Hf1 Pd4 Sb4 Zr2 [I-42m] (temperature: 300 K) was studied in DFT (r2SCAN), where its lattice thermal conductivity (a) equals 7.1 W/(m K), its lattice thermal conductivity (b) equals 7.1 W/(m K) and its lattice thermal conductivity (c) equals 7.3 W/(m K).
Within DFT (r2SCAN), B4 Cr1 Mn1 [Immm] is found to have a reflectance (450 nm) of 49 %, a reflectance (550 nm) of 46 %, a reflectance (633 nm) of 48 % and a reflectance (650 nm) of 48 %.